Simulation summary

TlCr5Se8 in C2/m, on the r2SCAN structure by r2SCAN with independent particles and HSE06's gap, where absorption reaches 1 per μm (remark: by direct transitions alone, 0.33 eV above the indirect gap) -> calculated optical band gap 1.21 eV
rhombohedral AgTaO₃ in R3c, #161, structure from r2SCAN relaxation by G0W0 and the Bethe-Salpeter equation, for the lowest exciton, which may be dark or indirect (remark: estimated for the indirect exciton, with the direct one at 3.72 eV) -> calculated optical band gap 3.41 eV